Simulation summary

1. cadmium sulphide (space group R3m, #160), +3% strain applied along the [1-100] axis: DFT (PBEsol) average electron effective mass 0.12 m_e [measured: unstrained CdS (P63mc): electron mass = 0.2 m_e (at Γ)]
2. YMnInTe3 (space group P21/m): r2SCAN+rVV10 size of the spin moment per manganese atom with spin-orbit interaction included 4.23 Bohr magnetons
3. Cu1 K4 O2 Rb1 Te1 (space group P4/mmm, #123): r2SCAN+D4 min. optical phonon freq. at Γ (imag. as negative) 64.99 cm^-1, direction-averaged optical dielectric constant 3.221, n_avg (long-wavelength limit, mean over directions) 1.795
4. Hf3 P4 Sb2 Sr3 (space group P-1, #2): DFT (PBEsol) bulk elastic modulus 71 GPa
5. PuMg2As2 (space group P-3m1): r2SCAN meta-GGA theoretical SOC-corrected band gap 0.00 eV
6. Mg1 Sr2 Te3 (space group P-3m1, #164): r2SCAN meta-GGA bulk elastic modulus 39 GPa
7. Mn2CoSn (space group F-43m): DFT (PBEsol) (remark: doubtful) formation energy from the elements 0.1 eV/atom
8. P63/mmc Sm(0001) on F-43m BP(110): r2SCAN+rVV10 with HSE06 band edges (remark: this method failed a lab check: a barrier's change between two metals on one substrate; 4f levels left out) electron injection barrier 1.33 eV, hole injection barrier 0.616 eV